DFT results

We ran r2SCAN+U+rVV10 on Fe3O2Br5 (space group C2/m) and found that its net spin moment is 0.00 Bohr magnetons per atom.

We ran r2SCAN on ZrNiGa<sub>2</sub> (space group I4mm, tetragonal) and found that its atomic volume is 15.3 A^3/atom.